Calculated properties

We ran r2SCAN on Pb2GeO4 (I4/mmm, #139) and found that its volume of the unit cell is 190.9 Å³, its number of formula units Z is 2 and its volume per atom is 13.64 Å³.
When Ag2Zn3Sr (P6/mmm, #191) is calculated with AM05, the volume of the unit cell (Z = 1) is 114.9 Å³ and the volume per atom is 19.14 Å³.
We ran PBE on CuInSe2 (Pmm2) and found that its volume of the unit cell (Z = 1) is 101.7 Å³ and its volume per atom is 25.43 Å³.
We ran PET-MAD-S 1.6 (machine-learned potential) on PbSi5GeC5 (Cm) and found that its volume of the unit cell (Z = 2) is 313.2 Å³.
We ran r2SCANh on Ti2HoLaO5S2 (I4mm, #107) and found that its volume of the unit cell (Z = 2) is 337.5 Å³.
When Ir2AgSc3 (P-3m1, #164) is calculated with PET-OMAD-S (machine-learned potential), the volume of the unit cell is 102.1 Å³ and the number of atoms in the cell is 6.
When Ga2PtSrSi (I4mm, #107) is calculated with PBEsol, the volume of the unit cell is 194.1 Å³ and the number of formula units Z is 2.
When HgMgSe2 (Cm, #8) is calculated with HSE06, the volume of the unit cell (16 atoms) is 445.2 Å³ and the volume per atom is 27.83 Å³.